formula; space group; case; experiment; functional; remark; result
Ta2PdS6; C2/m; -; -; r2SCAN + SOC; The undoped crystal's own electrons and holes change the coefficient by 10 μV/K or more up to 10²⁰ per cm³ at 300 K, up to 10²⁰ at 600 K and up to 10²⁰ at 900 K, and the second set's often at heavier doping and lower temperature too. Those values, of which some even have their sign reversed, hang on the overlap, and on giving electrons and holes the same relaxation time. r2SCAN can close a real gap. HSE06 gives these bands a gap of 0.32 eV; "intrinsic electrical conductivity divided by the relaxation time at room temperature 9.9 ×10¹⁸ per Ω m s; intrinsic electrical conductivity divided by the relaxation time at 600 K 18 ×10¹⁸ per Ω m s; intrinsic electrical conductivity divided by the relaxation time at 900 K 25 ×10¹⁸ per Ω m s"
Th2Tl2Au2Se5S; Amm2, orthorhombic; -; -; HSE; -; calculated energy gap 2.13 eV
CdZn3S4; I-42m, tetragonal; temperature: 300; -; Boltzmann equation in PET-MAD, on a structure that the potential relaxed and DFT didn't; -; "average phonon thermal conductivity at room temperature from Boltzmann transport with an ML potential 12.33 W/(m K); lattice thermal conductivity along the most conductive direction at room temperature from the Boltzmann transport equation with a machine-learned potential 12.93 W/(m K); LTC in the most thermally resistive direction at room temperature from the phonon Boltzmann equation with MLIP force constants 11.13 W/(m K); lattice thermal conductivity anisotropy ratio κ_max/κ_min at room temperature (BTE, machine-learned potential) 1.16; mean lattice contribution to the thermal conductivity at room temperature with all elements monoisotopic (Boltzmann equation, machine-learnt potential) 13.08 W/(m K); average fractional linewidth Γ/ω at room temperature from the phonon BTE with an ML potential 1.49 %"
PrPt; Cmcm; (110) surface, ending in Pr over Pt; -; r²SCAN; -; scalar surface stress ½ Tr f (positive if tensile) 1.4 N/m
HfTi2Mg; P4/mmm, tetragonal; -; -; PET-MAD-S 1.6 (machine-learned potential); without LO-TO splitting; ω_max(Γ) 281 cm⁻¹
KBaFeO3; Cmce, orthorhombic; -; -; r2SCAN+U shifted to the HSE06 gap; -; "direct absorption edge (α = 1 μm⁻¹) 4.47 eV; calculated E_onset − Eg 0.02 eV; direct absorption edge (α = 10 μm⁻¹) 4.87 eV; direct-transition absorption coefficient α(589 nm) 0.00 per μm; ideal PCE at 0.5 μm absorber thickness (direct transitions only) 0.0 %"
Er5Au2Bi; I4/mcm, tetragonal; (001)-oriented surface, top layer half a plane of Bi, then 2 Er; -; r²SCAN; -; surface energy per unit area 0.87 J m-2
La2NiCoO6; R-3, rhombohedral; -; -; r2SCAN+U shifted to the HSE06 gap; -; "calculated E_onset − Eg 0.65 eV; direct absorption edge (α = 10 μm⁻¹) 1.96 eV; direct-transition absorption coefficient α(589 nm) 65 per μm; ideal PCE at 0.5 μm absorber thickness (direct transitions only) 14.4 %"
Mg3Mn2HgS6; P3m1, trigonal; -; -; MACE-MPA-0 (machine-learned potential); not the ground state; V/N 23.6 Å3/atom
Sr3AuIn; C2/m, monoclinic; -; -; r²SCAN; -; "interband ε2 at 0.5 eV 62; interband ε2 at 0.75 eV 43; interband ε2 at 1 eV 34; interband ε2 at 1.25 eV 22; interband ε2 at 1.5 eV 18; interband ε2 at 2 eV 10"
Ca3Ga5; P21/m, monoclinic; V_{Ca}^0 (next to 6 Ca and 9 Ga), 32-atom cell, Ga-rich; -; SevenNet-0 (machine-learned potential); -; defect formation enthalpy ΔHf 0.38 eV
Hf2GeN4; I-42d; +2.4% uniaxial strain along [001]; -; r²SCAN; -; "lowest optical-branch frequency at the BZ center (negative for an imaginary mode) 78.07 cm⁻¹; mean electronic dielectric constant ε∞ 6.810; orientationally averaged refractive index in the long-wavelength limit 2.610; extraordinary minus ordinary refractive index 0.117"
Cu3Au-type MnPt3; -; -; saturation moment per atom = 1.03 μB (Cu3Au type, 77 K); r²SCAN; -; net spin moment 1.14 μB/atom
YCu4Zn; F-43m, cubic; -; -; r²SCAN; -; V/N 14.5 Å3/atom
Li3Nb4Ru3RhGe4; P-43m; temperature: 300; -; Boltzmann equation in PET-MAD, on a structure that the potential relaxed and DFT didn't; -; "average phonon thermal conductivity at room temperature from Boltzmann transport with an ML potential 10.93 W/(m K); lattice thermal conductivity along the most conductive direction at room temperature from the Boltzmann transport equation with a machine-learned potential 10.93 W/(m K); LTC in the most thermally resistive direction at room temperature from the phonon Boltzmann equation with MLIP force constants 10.93 W/(m K); lattice thermal conductivity anisotropy ratio κ_max/κ_min at room temperature (BTE, machine-learned potential) 1.00; mean lattice contribution to the thermal conductivity at room temperature with all elements monoisotopic (Boltzmann equation, machine-learnt potential) 11.48 W/(m K); average fractional linewidth Γ/ω at room temperature from the phonon BTE with an ML potential 0.72 %"
scandium antimonide (ScSb); P63/mmc, hexagonal; at 0.5 GPa; -; GGA-PBEsol; -; "electronic density of states near the Fermi level (within about 0.2 eV) 0.243 states/eV per atom; avg. Fermi velocity vF 5.078 10⁵ m/s; ħω_p (directional average) 2.745 eV; free-carrier plasma energy in the ab plane 2.943 eV; ħω_p,c 2.298 eV; mean ρ0 × λ over crystal directions 39.17 10⁻¹⁶ Ω m²"